| Formula | Symmetry | Method | Unit cell volume (Z = 2) [Å³] |
|---|---|---|---|
| Rh2TmGe2 | I4/mmm | r2SCAN | 170.7 |